Simulation summary

1. Ba4 In2 S5 Te2 (space group P4/mbm), (101) facet, top layer Ba, then Te: r2SCAN+rVV10 surface energy 0.73 J/m²
2. U1 V2 (space group Fd$\bar{3}$m), uniaxial strain ε = +4.5% along [001]: PBEsol+SOC density of states within about 0.2 eV of the Fermi level 1.974 states/eV per atom, energy relative to the unstrained cell 15.78 meV/atom, uniaxial stress, positive in tension 6.820 GPa
3. Cl2 Li5 N1 (space group Immm): DFT-r2SCAN energy of formation -1.29 eV per atom
4. Li1 N3 Si2 (space group Cmc2$_{1}$): r2SCAN with the gap of HSE06, with independent particles highest principal refractive index at 633 nm 1.99
5. K3TlU2Se6 (space group C2/m): r2SCAN+rVV10 other spins edge below the valence band top 0.19 eV, other spins edge above the conduction band bottom 0.96 eV
6. Cd5 S2 Se1 Te2 (space group R3m): Stillinger-Weber (force field) elastic constant C44 25.67 GPa, Poisson's ratio (Hill average) 0.271, longitudinal speed of sound in a polycrystal 3.920 km/s, transverse speed of sound in a polycrystal 2.197 km/s, elastic Debye temperature 237.4 K
7. FeNi4Pt7 (space group P-1): DFT-r2SCAN sizes of spin moments (with spin-orbit coupling, Fe) 3.38 μB, sizes of spin moments (with spin-orbit coupling, Ni) 0.93 μB, net spin moment (with spin-orbit coupling) 8.96 μB per formula unit
8. Cu2 Ge1 Si1 Sr1 (space group I4mm): DFT-r2SCAN absorption of a small sphere in water (400 to 700 nm) 18 μm²/μm³, absorption of a small sphere in water (700 to 1350 nm) 11 μm²/μm³
9. Cr1 Nb6 Ru1 (space group I4/mmm): DFT-r2SCAN unscreened plasma energy of free electrons 6.29 eV, least unscreened plasma energy over polarisations 4.98 eV, lowest plasmon 11.32 eV, plasmonic quality −ε1/ε2 at 633 nm 0.19, sunlight absorbed by an opaque piece 33 %, daylight through a 10 nm film 16 %
10. Mg2 Rh5 Si2 Sn1 (space group P4/mbm): DFT-r2SCAN electrons per atom (filled shells, Rh 4d) 8.6, band centre from the Fermi level (filled shells, Rh 4d) -2.89 eV, electrons per atom (filled shells, Sn 5s) 1.3, band centre from the Fermi level (filled shells, Sn 5s) -8.46 eV, electrons per atom (filled shells, Sn 5p) 2.7, band centre from the Fermi level (filled shells, Sn 5p) -3.91 eV
11. molybdenum sulfide selenide (MoSeS) (space group P$\bar{3}$m1), V$_{Mo}$ center, at the allowed chemical potentials that minimize its formation energy: r2SCAN+rVV10 with HSE06 band edges (remark: further charges may be stable) formation energy with Fermi level in mid gap 3.78 eV
12. Sr2Pd2ZnAl (space group Ibam): DFT-r2SCAN colour CIELAB (L*) 85, colour CIELAB (a*) -1, colour CIELAB (b*) 13, colour CIELAB (C*) 13
13. Ag1 Au1 Sn4 (space group P4/mmm): PET-OMat-S (machine-learned potential) elastic constant C44 3.22 GPa, Poisson's ratio (Hill average) 0.458, longitudinal speed of sound in a polycrystal 2.634 km/s, transverse speed of sound in a polycrystal 0.733 km/s, elastic Debye temperature 83.86 K
14. Nb5 P3 (space group I4/mcm), spin-orbit: if heavy: r2SCAN with the coupling to phonons Sommerfeld coefficient γ in r2SCAN, with any correction for spin-orbit coupling 24.82 mJ/(mol K²)
15. Al2 Mg1 Y2 (space group P4/mbm): DFT-r2SCAN (remark: metallic, and in good metals electrons carry most of the heat) bulk over shear modulus 1.65, longitudinal sound speed 5.64 km/s, transverse sound speed 3.27 km/s, mean sound speed 3.63 km/s, Debye temperature 371 K, minimum lattice thermal conductivity 0.80 W/(m K)
16. As2 Ba2 Ga2 P1 (space group C2/m): r2SCAN+rVV10 states at the Fermi level per eV per atom of its element (Ba 5d) 0.11, states at the Fermi level per eV per atom of its element (Ga 4s) 0.12, states at the Fermi level per eV per atom of its element (Ga 4p) 0.10, states at the Fermi level per eV per atom of its element (As 4s) 0.033, states at the Fermi level per eV per atom of its element (As 4p) 0.11, states at the Fermi level per eV per atom of its element (P 3p) 0.038
17. Ni1 P2 S6 Zn1 (space group P2$_{1}$): DFT-HSE06 calculated least direct gap 2.77 eV
18. Cu3SbSe4 (space group I-42m), (112) surface, sites: 1: RPA, on RPBE's structures adsorption energy of OH in the RPA 0.69 eV, adsorption energy of OOH in the RPA 3.77 eV, adsorption energy of OH less that of OOH in the RPA -3.08 eV
19. Cd2Hg2ZnSe5 (space group R3m): DFT-r2SCAN energy of formation -0.56 eV per atom
20. amorphous Nb0.9Zr0.1O2.45 on 4H-SiC: r2SCAN with hybrid band edges (remark: a learned potential made the glass) hole barrier 2.399 eV
21. glassy Si-Y-Al-O (cation ratio Si:Y:Al = 76:14:10): DFT-r2SCAN (remark: a learned potential made the glass) formation energy -3.038 eV/atom
22. Ag6 F12 Ta1 (space group R$\bar{3}$): DFT-r2SCAN (remark: without LO-TO splitting) top optical phonon 679 cm⁻¹
23. Au3 Ni3 Te8 (space group R$\bar{3}$m): r2SCAN+rVV10 nearest neighbours (Ni–Te) 2.59 Å, nearest neighbours (Au–Te) 2.66 Å
24. ZrMoAl6 (space group P4/mmm): DFT-r2SCAN absorption of a small sphere in water (400 to 700 nm) 7.8 μm²/μm³, absorption of a small sphere in water (700 to 1350 nm) 2.7 μm²/μm³